Computed values

- C24H26N4O4 in #2: r²SCAN+rVV10 hole mass (at 8° from a) 6.1 m_e, hole mass (at 11° from [011]) 34 m_e
- UHIBr in #160: r²SCAN+rVV10 hole mass (in the ab plane) 14 m_e
- SnCl4·3H2O in #14: r²SCAN+rVV10 hole mass (along a) 29 m_e, hole mass (along b) 31 m_e, hole mass (along c) 42 m_e
- Ca(AsF6)F in #2: r²SCAN hole mass (along a) 8.7 m_e
- C15H10BrClO2S in P-1: r²SCAN+rVV10 hole mass (at 6° from a) 8.9 m_e, hole mass (at 7° from the normal to the ac plane) 18 m_e
- C6H4N2O7 in #4: r²SCAN+rVV10 hole mass (along a) 3.4 m_e, hole mass (along b) 8.6 m_e
- CsAuSe3 in #15: r²SCAN+rVV10 hole mass (at 16° from [101]) 0.53 m_e, hole mass (along b) 0.83 m_e, hole mass (at 7° from [10−1]) 1.1 m_e
- Cs3PtH5 in #127: r²SCAN hole mass (in the ab plane) 0.79 m_e, hole mass (along c) 0.81 m_e
- Na3B3O4(OH)4 in Cc: r²SCAN hole mass (at 10° from [101]) 8.8 m_e, hole mass (along b) 15 m_e, hole mass (at 24° from [10−1]) 26 m_e
- HgHF3 in #14: r²SCAN hole mass (at 3° from c) 2.3 m_e, hole mass (along b) 7.1 m_e, hole mass (at 3° from the normal to the bc plane) 30 m_e
- SrTiIrO6 in P312: r²SCAN hole mass (in the ab plane) 13 m_e, hole mass (along c) 11 m_e
- NdCuO2 in #166: r²SCAN hole mass (in the ab plane) 4.2 m_e, hole mass (along c) 1.1 m_e
- MgFeGa4O8 in Cm: r²SCAN+U hole mass (along a) 9.4 m_e, hole mass (along b) 31 m_e
- C15H13Cl2N5Zn in #15: r²SCAN+rVV10 hole mass (at 9° from the normal to the ab plane) 3.4 m_e, hole mass (along b) 6.9 m_e, hole mass (at 9° from a) 28 m_e
- Na3FePd2O6 in #2: r²SCAN+U hole mass (at 2° from [1−10]) 1.7 m_e, hole mass (at 7° from [110]) 9.4 m_e, hole mass (at 7° from the normal to the ab plane) 34 m_e
- BaSn2F10 in C2/c: r²SCAN hole mass (at 19° from the normal to the ab plane) 12 m_e, hole mass (along b) 17 m_e, hole mass (at 19° from a) 29 m_e
- BaMg2V2O8 in #148: r²SCAN hole mass (in the ab plane) 4.8 m_e, hole mass (along c) 3.0 m_e
- Rb3Tm2PuS6 in #12: r²SCAN+rVV10 hole mass (along a) 35 m_e, hole mass (along b) 42 m_e
- Rb3Sc3HfS8 in #166: r²SCAN+rVV10 hole mass (in the ab plane) 0.49 m_e, hole mass (along c) 15 m_e
- LaYIn2Se4 in P2/m: r²SCAN+rVV10 hole mass (normal to the ab plane) 0.17 m_e, hole mass (along b) 0.41 m_e, hole mass (along a) 0.41 m_e
- niobium pentoxide in #2: r²SCAN hole mass (at 4° from a) 4.3 m_e, hole mass (at 8° from the normal to the ac plane) 20 m_e
- Sr2NbN3 in #36: r²SCAN hole mass (along c) 3.1 m_e, hole mass (along a) 4.2 m_e, hole mass (along b) 11 m_e
- C14H13Cl2NO3 in #2: r²SCAN+rVV10 hole mass (at 17° from [1−1−1]) 9.6 m_e, hole mass (at 5° from [1−11]) 14 m_e
- Rb2CrF8 in #12: r²SCAN hole mass (along b) 14 m_e